Simulation summary

Formula & Symmetry & Case & Functional & Result \\
\hline
monoclinic NaLaSe$_{2}$ & C2/m & As incorporated on the Se sublattice & the study of a defect (r2SCAN, against HSE06's band edges, with one trapped carrier's self-interaction removed) & mid-gap defect formation energy in the most favourable chemical-potential limit 0.27 eV \\
Be3ZnPo4 & Pmn21 & interstitial H & the study of a defect (r2SCAN, against HSE06's band edges) & mid-gap defect formation energy in the most favourable chemical-potential limit 1.22 eV \\
Ge2As2Se5 & P-3m1 & Pb on As's site & the study of a defect (r2SCAN+rVV10, against HSE06's band edges) & mid-gap defect formation energy in the most favourable chemical-potential limit -0.32 eV; E$_{form}$ (lowest-energy defect site, midgap E$_{F}$, growth conditions favouring the defect) -0.32 eV \\
trigonal Si$_{2}$PNCl$_{2}$ & P3 & S incorporated on the Cl sublattice & the study of a defect (r2SCAN+rVV10, against HSE06's band edges, with one trapped carrier's self-interaction removed) & mid-gap defect formation energy in the most favourable chemical-potential limit 0.71 eV \\
calcium ferrite-type CaAl2O4 & Pnma & interstitial Ca & the study of a defect (r2SCAN, against HSE06's band edges) & mid-gap defect formation energy in the most favourable chemical-potential limit 7.51 eV; interstitial formation energy at mid-gap (elemental reference) 6.43 eV \\
triclinic Be$_{7}$H$_{4}$Te$_{5}$ & P1 & Sb incorporated on the Te sublattice & the study of a defect (r2SCAN, against HSE06's band edges, with one trapped carrier's self-interaction removed) & mid-gap defect formation energy in the most favourable chemical-potential limit 0.21 eV \\
orthorhombic Th$_{2}$Se$_{5}$ & Pbcn & W incorporated on the Th sublattice & the study of a defect (r2SCAN, against HSE06's band edges) & mid-gap defect formation energy in the most favourable chemical-potential limit 3.77 eV \\
realgar (arsenic(II) sulfide) & P2$_{1}$/c & Ru incorporated on the As sublattice & the study of a defect (r2SCAN+rVV10, against HSE06's band edges) & mid-gap defect formation energy in the most favourable chemical-potential limit 2.76 eV \\
Pb2MgO5 & Cmcm & Sb on Pb's site & the study of a defect (r2SCAN, against HSE06's band edges) & mid-gap defect formation energy in the most favourable chemical-potential limit -0.75 eV; E$_{form}$ (lowest-energy defect site, midgap E$_{F}$, growth conditions favouring the defect) -0.75 eV \\
monoclinic PdSiSe$_{3}$ & C2/m & Ag at an interstitial site & the study of a defect (r2SCAN+rVV10, against HSE06's band edges) & mid-gap defect formation energy in the most favourable chemical-potential limit 0.83 eV; interstitial formation energy at mid-gap (elemental reference) 0.68 eV \\
Ag2Au3Sc5O10 & C2/m & N on O's site & the study of a defect (r2SCAN, against HSE06's band edges, with one trapped carrier's self-interaction removed) & mid-gap defect formation energy in the most favourable chemical-potential limit 4.30 eV \\
rhombohedral Sc$_{3}$IrO$_{6}$ & R$\bar{3}$ & O interstitial & the study of a defect (r2SCAN, against HSE06's band edges) & mid-gap defect formation energy in the most favourable chemical-potential limit 0.65 eV; interstitial formation energy at mid-gap (elemental reference) -0.78 eV; E$_{form}$ (lowest-energy defect site, midgap E$_{F}$, growth conditions favouring the defect) 0.65 eV \\
tetragonal CdSb$_{2}$ & I4$_{1}$22 & H at an interstitial site & the study of a defect (r2SCAN+rVV10, against HSE06's band edges) & mid-gap defect formation energy in the most favourable chemical-potential limit 1.03 eV \\